Calculated properties

| Formula | Symmetry | Method | Result |
|---|---|---|---|
| Sr2AgSn | P4/mmm | r2SCAN meta-GGA | energy above the hull (EAH) 87 meV/atom; E_coh 2.94 eV/atom; DOS at EF 0.44 per eV per atom; Sommerfeld constant without mass enhancement 4.12 mJ/(mol K²); density 5.31 g/cc; E_form (SOC) -0.506 eV/atom |
| SrPtP | P-6m2, #187 | r2SCAN meta-GGA | energy above the hull (EAH) 16 meV/atom; E_coh 4.87 eV/atom; DOS at EF 0.39 per eV per atom; Sommerfeld constant without mass enhancement 2.73 mJ/(mol K²); density 7.89 g/cc; E_form (SOC) -1.226 eV/atom |
| CuScSn2Se5 | Cmc2_1, #36 | r2SCAN+rVV10 | energy above the hull (EAH) 117 meV/atom; E_coh 3.93 eV/atom; DOS at EF 0.51 per eV per atom; Sommerfeld constant without mass enhancement 10.80 mJ/(mol K²); density 5.60 g/cc; E_form (SOC) -0.725 eV/atom |
| HfZr5Pd6 | C2/m, #12 | r2SCAN meta-GGA | energy above the hull (EAH) 52 meV/atom; E_coh 5.58 eV/atom; DOS at EF 0.69 per eV per atom; Sommerfeld constant without mass enhancement 19.6 mJ/(mol K²); density 9.52 g/cc; E_form (SOC) -0.629 eV/atom |
| Sc5InGa2 | I4/mcm, #140 | r2SCAN meta-GGA | energy above the hull (EAH) 12 meV/atom; E_coh 4.10 eV/atom; DOS at EF 0.56 per eV per atom; Sommerfeld constant without mass enhancement 10.64 mJ/(mol K²); density 4.54 g/cc |
| SrRh2Sb2 | C2/m | r2SCAN meta-GGA | energy above the hull (EAH) 11 meV/atom; E_coh 4.33 eV/atom; DOS at EF 0.37 per eV per atom; Sommerfeld constant without mass enhancement 4.35 mJ/(mol K²); density 7.71 g/cc; E_form (SOC) -0.769 eV/atom |
| Ca2Ir3In9 | Cmcm | r2SCAN meta-GGA | energy above the hull (EAH) 6 meV/atom; E_coh 3.80 eV/atom; DOS at EF 0.39 per eV per atom; Sommerfeld constant without mass enhancement 13.0 mJ/(mol K²); density 9.38 g/cc; E_form (SOC) -0.430 eV/atom |
| Sc2RuGa3 | R-3m, #166 | r2SCAN meta-GGA | energy above the hull (EAH) 48 meV/atom; E_coh 4.47 eV/atom; DOS at EF 0.61 per eV per atom; Sommerfeld constant without mass enhancement 8.64 mJ/(mol K²); density 6.66 g/cc |
| Cu6NiGeS8 | F-43m, #216 | r2SCAN meta-GGA | energy above the hull (EAH) 12 meV/atom; E_coh 3.85 eV/atom; DOS at EF 0.70 per eV per atom; Sommerfeld constant without mass enhancement 26.4 mJ/(mol K²); density 4.57 g/cc |
| La5Cu2Au5 | C2/m, #12 | r2SCAN meta-GGA | energy above the hull (EAH) 42 meV/atom; E_coh 4.42 eV/atom; DOS at EF 0.63 per eV per atom; Sommerfeld constant without mass enhancement 17.9 mJ/(mol K²); density 9.95 g/cc; E_form (SOC) -0.732 eV/atom |
| Ru5AlGe4 | P4/mmm | r2SCAN meta-GGA | energy above the hull (EAH) 24 meV/atom; E_coh 5.40 eV/atom; DOS at EF 0.19 per eV per atom; Sommerfeld constant without mass enhancement 4.6 mJ/(mol K²); density 10.12 g/cc |
| V2Co2Pd | P4/mbm, #127 | r2SCAN meta-GGA | energy above the hull (EAH) 91 meV/atom; E_coh 4.68 eV/atom; DOS at EF 0.67 per eV per atom; Sommerfeld constant without mass enhancement 7.85 mJ/(mol K²); density 8.83 g/cc |
| Y6Au2Se | P2_1/c, #14 | r2SCAN meta-GGA | energy above the hull (EAH) 49 meV/atom; E_coh 4.66 eV/atom; DOS at EF 0.76 per eV per atom; Sommerfeld constant without mass enhancement 16.20 mJ/(mol K²); density 6.63 g/cc; E_form (SOC) -0.899 eV/atom |
| V6CrFe | Cmmm, #65 | r2SCAN meta-GGA | energy above the hull (EAH) 20 meV/atom; E_coh 4.55 eV/atom; DOS at EF 0.76 per eV per atom; Sommerfeld constant without mass enhancement 14.40 mJ/(mol K²); density 6.76 g/cc |
| MgPt4ZnAl2 | R-3m, #166 | r2SCAN meta-GGA | energy above the hull (EAH) 59 meV/atom; E_coh 5.03 eV/atom; DOS at EF 0.36 per eV per atom; Sommerfeld constant without mass enhancement 6.88 mJ/(mol K²); density 13.2 g/cc; E_form (SOC) -0.856 eV/atom |
| TiV2Ga | P4_2/mmc, #131 | r2SCAN meta-GGA | energy above the hull (EAH) 43 meV/atom; E_coh 4.49 eV/atom; DOS at EF 0.63 per eV per atom; Sommerfeld constant without mass enhancement 5.92 mJ/(mol K²); density 6.16 g/cc |
| GdSnGe | Cmcm | r2SCAN meta-GGA | energy above the hull (EAH) 0.0 meV/atom; E_coh 4.37 eV/atom; DOS at EF 0.42 per eV per atom; Sommerfeld constant without mass enhancement 2.97 mJ/(mol K²); density 7.90 g/cc; E_form (SOC) -0.655 eV/atom |
| YbHg | Pm-3m, #221 | r2SCAN meta-GGA | energy above the hull (EAH) 0.0 meV/atom; E_coh 1.89 eV/atom; DOS at EF 0.94 per eV per atom; Sommerfeld constant without mass enhancement 4.42 mJ/(mol K²); density 12.25 g/cc; E_form (SOC) -0.720 eV/atom |
| Hf7Pt3 | P6_3mc, #186 | r2SCAN meta-GGA | energy above the hull (EAH) 33 meV/atom; E_coh 6.89 eV/atom; DOS at EF 0.90 per eV per atom; Sommerfeld constant without mass enhancement 21.3 mJ/(mol K²); density 14.49 g/cc; E_form (SOC) -0.738 eV/atom |
| Ba3Ho2OsO9 | P-3m1 | r2SCAN meta-GGA | energy above the hull (EAH) 0.0 meV/atom; DOS at EF 0.38 per eV per atom; Sommerfeld constant without mass enhancement 13.3 mJ/(mol K²); density 7.81 g/cc; total moment (4f moments not included) 2 μB per formula unit; E_form (SOC) -2.929 eV/atom |
| Cr5Te2Se6 | C2/m, #12 | r2SCAN meta-GGA | energy above the hull (EAH) 21 meV/atom; E_coh 3.57 eV/atom; DOS at EF 0.21 per eV per atom; Sommerfeld constant without mass enhancement 6.5 mJ/(mol K²); density 5.77 g/cc; E_form (SOC) -0.709 eV/atom |
| Ti5WC5 | C2/m, #12 | r2SCAN meta-GGA | energy above the hull (EAH) 73 meV/atom; E_coh 7.13 eV/atom; DOS at EF 0.40 per eV per atom; Sommerfeld constant without mass enhancement 10.4 mJ/(mol K²); density 6.63 g/cc; E_form (SOC) -0.813 eV/atom |
| Ca2YAg3 | P4/mmm | r2SCAN meta-GGA | energy above the hull (EAH) 21 meV/atom; E_coh 3.11 eV/atom; DOS at EF 0.70 per eV per atom; Sommerfeld constant without mass enhancement 9.90 mJ/(mol K²); density 5.53 g/cc |
| Rb3LiPb2F9 | P-3m1 | r2SCAN meta-GGA | energy above the hull (EAH) 81 meV/atom; E_coh 3.84 eV/atom; DOS at EF 0.28 per eV per atom; Sommerfeld constant without mass enhancement 9.9 mJ/(mol K²); density 5.28 g/cc; E_form (SOC) -2.636 eV/atom |